Simulation summary

crystal	space group	method	result	measured
SnMgBi2O6	P2_1/c, No. 14	r²SCAN+rVV10	mass per unit volume 8.64 g/cm3; formation energy with respect to competing phases 29 meV per atom; cohesive energy of the solid 4.57 eV atom⁻¹	-
Ir5SrGe3	Cmcm, No. 63	r²SCAN	mass per unit volume 13.30 g/cm3; formation energy with respect to competing phases 117 meV per atom; cohesive energy of the solid 5.81 eV atom⁻¹; N(EF) 0.61 per eV per atom	-
FeHfSi3	P-6m2, No. 187	r²SCAN	mass per unit volume 7.27 g/cm3; formation energy with respect to competing phases 103 meV per atom; cohesive energy of the solid 5.42 eV atom⁻¹; N(EF) 0.20 per eV per atom	-
SnCu2BeS4	I-42m, No. 121	PBEsol	mass per unit volume 4.429 g/cm3; mean nearest-neighbor separation 2.197 Å; lattice parameter a 5.204 Å; c 10.60 Å; avg. NN distance at the Sn site (4 neighbors) 2.446 Å	-
A15 V3Ga	Pm-3n	PBEsol	mass per unit volume 6.938 g/cm3; mean nearest-neighbor separation 2.440 Å; lattice parameter a 4.740 Å; mean nearest-neighbour (NN) distance of gallium for a coordination number of 12 2.650 Å	density 6.64 g/cm³ (x-ray lattice parameters), a = 4.816 Å (A15)
Cu2ZrSi2	I4/mmm, No. 139	r²SCAN	mass per unit volume 6.40 g/cm3; formation energy with respect to competing phases -15 meV per atom; cohesive energy of the solid 5.06 eV atom⁻¹; N(EF) 0.20 per eV per atom	-
In2Hf2N	P-6m2, No. 187	r²SCAN	mass per unit volume 10.63 g/cm3; cohesive energy of the solid 5.35 eV atom⁻¹; N(EF) 0.339 per eV per atom	-